LaPd6Te2 (I4mm) was studied in DFT (r2SCAN), where its states at the Fermi level per eV per atom of its element (La 5d) equals 0.28, its states at the Fermi level per eV per atom of its element (La 4f) equals 0.026, its states at the Fermi level per eV per atom of its element (Pd 4d) equals 0.23, its states at the Fermi level per eV per atom of its element (Te 5s) equals 0.020 and its states at the Fermi level per eV per atom of its element (Te 5p) equals 0.62.
Within DFT (r2SCAN), Ba2Pd6SiP (R-3m) is found to have a states at the Fermi level per eV per atom of its element (Ba 5d) of 0.33, a states at the Fermi level per eV per atom of its element (Pd 4d) of 0.26, a states at the Fermi level per eV per atom of its element (Si 3p) of 0.91 and a states at the Fermi level per eV per atom of its element (P 3p) of 0.23.
Within DFT (r2SCAN), CuSn2S4 (Fd-3m) is found to have a states at the Fermi level per eV per atom of its element (Cu 3d) of 0.14, a states at the Fermi level per eV per atom of its element (Sn 5s) of 0.48, a states at the Fermi level per eV per atom of its element (Sn 5p) of 0.029 and a states at the Fermi level per eV per atom of its element (S 3p) of 0.37.
Within DFT (r2SCAN), Sc3RuCu2 (Cmmm) is found to have a states at the Fermi level per eV per atom of its element (Sc 3d) of 0.68, a states at the Fermi level per eV per atom of its element (Ru 4d) of 0.40 and a states at the Fermi level per eV per atom of its element (Cu 3d) of 0.13.
Within DFT (r2SCAN), CeYBiO2 (I4mm) is found to have a states at the Fermi level per eV per atom of its element (Ce 5d) of 0.082, a states at the Fermi level per eV per atom of its element (Ce 4f) of 1.62, a states at the Fermi level per eV per atom of its element (Y 4d) of 0.11, a states at the Fermi level per eV per atom of its element (Bi 6s) of 0.023, a states at the Fermi level per eV per atom of its element (Bi 6p) of 0.54 and a states at the Fermi level per eV per atom of its element (O 2p) of 0.028.
CoRuIr2O8 (Cmmm) was studied in r2SCAN+U, where its states at the Fermi level per eV per atom of its element (Co 3d) equals 0.11, its states at the Fermi level per eV per atom of its element (Ru 4d) equals 0.30, its states at the Fermi level per eV per atom of its element (Ir 5d) equals 0.25 and its states at the Fermi level per eV per atom of its element (O 2p) equals 0.088.
NiMn3Am4O12 (P-1) was studied in r2SCAN+U, where its states at the Fermi level per eV per atom of its element (Ni 3d) equals 0.002, its states at the Fermi level per eV per atom of its element (Mn 3d) equals 0.030, its states at the Fermi level per eV per atom of its element (Am 6d) equals 0.001, its states at the Fermi level per eV per atom of its element (Am 5f) equals 0.066 and its states at the Fermi level per eV per atom of its element (O 2p) equals 0.009.
La2AuZn (Fm-3m) was studied in DFT (r2SCAN), where its states at the Fermi level per eV per atom of its element (La 5d) equals 0.97, its states at the Fermi level per eV per atom of its element (La 4f) equals 0.12, its states at the Fermi level per eV per atom of its element (Au 5d) equals 0.11 and its states at the Fermi level per eV per atom of its element (Zn 3d) equals 0.009.
Zr4Ni3As8 (P-4m2) was studied in DFT (r2SCAN), where its states at the Fermi level per eV per atom of its element (Zr 4d) equals 0.33, its states at the Fermi level per eV per atom of its element (Ni 3d) equals 0.34, its states at the Fermi level per eV per atom of its element (As 4s) equals 0.027 and its states at the Fermi level per eV per atom of its element (As 4p) equals 0.18.
La3CuZn2 (P4/mmm) was studied in DFT (r2SCAN), where its states at the Fermi level per eV per atom of its element (La 5d) equals 1.43, its states at the Fermi level per eV per atom of its element (La 4f) equals 0.12, its states at the Fermi level per eV per atom of its element (Cu 3d) equals 0.19 and its states at the Fermi level per eV per atom of its element (Zn 3d) equals 0.021.
Within DFT (r2SCAN), Pd5TlAs (P4/mmm) is found to have a states at the Fermi level per eV per atom of its element (Pd 4d) of 0.11, a states at the Fermi level per eV per atom of its element (Tl 6s) of 0.041, a states at the Fermi level per eV per atom of its element (Tl 6p) of 0.15, a states at the Fermi level per eV per atom of its element (As 4s) of 0.027 and a states at the Fermi level per eV per atom of its element (As 4p) of 0.21.
Pd3Au3Te8 (R-3m) was studied in r2SCAN+rVV10, where its states at the Fermi level per eV per atom of its element (Pd 4d) equals 0.40, its states at the Fermi level per eV per atom of its element (Au 5d) equals 0.24, its states at the Fermi level per eV per atom of its element (Te 5s) equals 0.034 and its states at the Fermi level per eV per atom of its element (Te 5p) equals 0.71.
Cr2NiPd6 (Fmmm) was studied in DFT (r2SCAN), where its states at the Fermi level per eV per atom of its element (Cr 3d) equals 1.03, its states at the Fermi level per eV per atom of its element (Ni 3d) equals 1.29 and its states at the Fermi level per eV per atom of its element (Pd 4d) equals 0.62.
Within DFT (r2SCAN), Hf3NbZn12 (P4/mmm) is found to have a states at the Fermi level per eV per atom of its element (Hf 5d) of 1.57, a states at the Fermi level per eV per atom of its element (Nb 4d) of 1.47 and a states at the Fermi level per eV per atom of its element (Zn 3d) of 0.017.
Within DFT (r2SCAN), TbNiBC (P4/nmm) is found to have a states at the Fermi level per eV per atom of its element (Tb 5d) of 0.19, a states at the Fermi level per eV per atom of its element (Ni 3d) of 0.25, a states at the Fermi level per eV per atom of its element (B 2p) of 0.10 and a states at the Fermi level per eV per atom of its element (C 2p) of 0.078.
Within DFT (r2SCAN), PrCr4Al8 (I4/mmm) is found to have a states at the Fermi level per eV per atom of its element (Pr 5d) of 0.41, a states at the Fermi level per eV per atom of its element (Cr 3d) of 0.38 and a states at the Fermi level per eV per atom of its element (Al 3p) of 0.14.